Computed values

| Formula | Symmetry | Theory | Result |
|---|---|---|---|
| Fe7Co | C2/m | r²SCAN with spin–orbit coupling | Co orbital magnetic moment (spin quantization axis along [0.15 0 1]) 0.064 μ_B |
| SrMnHfN3 | P2_1/m | r²SCAN with spin–orbit coupling | Mn orbital magnetic moment (spin quantization axis along [1 0 −0.30]) -0.011 μ_B |
| HfTiAu6 | Pmm2 | r²SCAN with spin–orbit coupling | μ_orb of Hf (spins ∥ c) -0.002 μ_B; μ_orb of Ti (spins ∥ c) -0.001 μ_B |
| V2Pt9Au | P4/mmm | r²SCAN with spin–orbit coupling | μ_orb of V (spins ∥ c) 0.072 μ_B; m_orb(V) for M ∥ a 0.061 μ_B |
| CoNi7 | Fm-3m | r²SCAN with spin–orbit coupling | m_orb(Co) for M ∥ a 0.081 μ_B |
| FeNiPd | I4mm | r²SCAN with spin–orbit coupling | μ_orb of Ni (spins ∥ c) 0.049 μ_B; m_orb(Ni) for M ∥ a 0.053 μ_B |
| V4FePt5 | P4/mmm | r²SCAN with spin–orbit coupling | m_orb(Fe) for M ∥ a 0.065 μ_B |
| CoPt2Zn | I4/mmm | r²SCAN with spin–orbit coupling | μ_orb of Co (spins ∥ c) 0.082 μ_B; μ_orb of Zn (spins ∥ c) 0.004 μ_B; m_orb(Zn) for M ∥ a 0.001 μ_B |
| Mn2Co5SnB2 | P4/mbm | r²SCAN with spin–orbit coupling | m_orb(Sn) for M ∥ a 0.001 μ_B |
| Mn4CoRu | Cmmm | r²SCAN with spin–orbit coupling | m_orb(Co) for M ∥ a 0.055 μ_B; m_orb(Ru) for M ∥ a 0.013 μ_B; μ_orb of Co (spins ∥ c) 0.055 μ_B; μ_orb of Ru (spins ∥ c) 0.004 μ_B |
| Mn5Rh6Sb | Immm | r²SCAN with spin–orbit coupling | orbital magnetic moment of antimony with spins along the b axis 0.003 μ_B; μ_orb of Sb (spins ∥ c) 0.002 μ_B |
| ScCoPdSn | F-43m | r²SCAN with spin–orbit coupling | μ_orb of Co (spins ∥ c) 0.060 μ_B; μ_orb of Pd (spins ∥ c) 0.008 μ_B; m_orb(Co) for M ∥ a 0.061 μ_B; m_orb(Pd) for M ∥ a 0.000 μ_B |
| TiFe2Pd6 | Fmmm | r²SCAN with spin–orbit coupling | orbital magnetic moment of titanium with spins along the b axis -0.007 μ_B; μ_orb of Ti (spins ∥ c) -0.001 μ_B |
| Sr4Y2Cu4Fe2O15 | Fmmm | r²SCAN with spin–orbit coupling | m_orb(Cu) for M ∥ a 0.023 μ_B; orbital magnetic moment of copper with spins along the b axis 0.022 μ_B |
| TiNb6V | Cmmm | r²SCAN with spin–orbit coupling | orbital magnetic moment of vanadium with spins along the b axis -0.043 μ_B |
| Na2AgCrBr6 | R3 | r²SCAN with spin–orbit coupling | μ_orb of Ag (spins ∥ c) 0.002 μ_B; μ_orb of Cr (spins ∥ c) 0.008 μ_B; m_orb(Ag) for M ∥ a 0.002 μ_B; m_orb(Cr) for M ∥ a 0.010 μ_B |
| MnFe2SnN | P4/mmm | r²SCAN with spin–orbit coupling | m_orb(Fe) for M ∥ a 0.058 μ_B |
| Ni2RhPd | P4/mmm | r²SCAN with spin–orbit coupling | μ_orb of Ni (spins ∥ c) 0.068 μ_B; m_orb(Ni) for M ∥ a 0.058 μ_B |
| CaMnCuAs2 | I-4m2 | r²SCAN with spin–orbit coupling | μ_orb of As (spins ∥ c) 0.002 μ_B |
| HfTi3Mn2 | P4/mmm | r²SCAN with spin–orbit coupling | m_orb(Hf) for M ∥ a -0.010 μ_B |
| FeNiPdPt | I-4m2 | r²SCAN with spin–orbit coupling | μ_orb of Ni (spins ∥ c) 0.054 μ_B |
| VCr2Mn | I4/mmm | r²SCAN with spin–orbit coupling | μ_orb of V (spins ∥ c) -0.018 μ_B; m_orb(V) for M ∥ a -0.019 μ_B |
| TiV2 | P6_3/mmc | r²SCAN with spin–orbit coupling | m_orb(Ti) for M ∥ a -0.005 μ_B |
| Cs2AgGdCl6 | Fm-3m | r²SCAN with spin–orbit coupling | m_orb(Gd) for M ∥ a 0.014 μ_B |
| La2Co9Al | Cmmm | r²SCAN with spin–orbit coupling | m_orb(La) for M ∥ a -0.010 μ_B |
| ZrCo2Ni | Cmcm | r²SCAN with spin–orbit coupling | orbital magnetic moment of zirconium with spins along the b axis -0.003 μ_B; orbital magnetic moment of cobalt with spins along the b axis 0.064 μ_B; μ_orb of Co (spins ∥ c) 0.057 μ_B |
| CoMn2O6 | P-31m | r²SCAN with spin–orbit coupling | μ_orb of Co (spins ∥ c) 0.016 μ_B; μ_orb of Mn (spins ∥ c) -0.016 μ_B; orbital magnetic moment of cobalt with spins along [1 −1 0] 0.054 μ_B; orbital magnetic moment of manganese with spins along [1 −1 0] -0.014 μ_B |
| GaCr4S8 | F-43m | r²SCAN with spin–orbit coupling | m_orb(Cr) for M ∥ a -0.025 μ_B |
| HfCrIr2 | P4/mmm | r²SCAN with spin–orbit coupling | μ_orb of Cr (spins ∥ c) 0.040 μ_B; m_orb(Cr) for M ∥ a 0.046 μ_B |
| CeCrTiO6 | P4_2nm | r²SCAN with spin–orbit coupling | μ_orb of Ce (spins ∥ c) -0.014 μ_B; μ_orb of Cr (spins ∥ c) -0.031 μ_B; m_orb(Ce) for M ∥ a -0.018 μ_B; m_orb(Cr) for M ∥ a -0.032 μ_B |
| Nb2MnNi3 | P63/mmc | r²SCAN with spin–orbit coupling | μ_orb of Nb (spins ∥ c) -0.004 μ_B |
| Nb6MnFe | I4/mmm | r²SCAN with spin–orbit coupling | μ_orb of Fe (spins ∥ c) 0.050 μ_B; m_orb(Fe) for M ∥ a 0.052 μ_B |